Calculated properties

Task: estimate the DD-r2SCANH with spin-orbit coupling result for AgCdAlTe₃ (I4̄2d).
Answer: DD-r²SCANH E_g(min. direct) − E_g(fundamental) 0.00 eV

Q: What does DD-r2SCANH with spin-orbit coupling give for NbVO5 (Pnma)?
A: The DD-r²SCANH E_g(min. direct) − E_g(fundamental) is 0.03 eV.